First-principles data

[PBEsol, harmonic] L12 FePd3: top-to-bottom frequency ratio of the lowest-lying gap in the PBEsol phonon spectrum (1 when there is no gap) = 1, PBEsol zero-point energy = 28.9 meV/atom, vibrational entropy at 298 K (PBEsol) = 136.8 J/(mol K)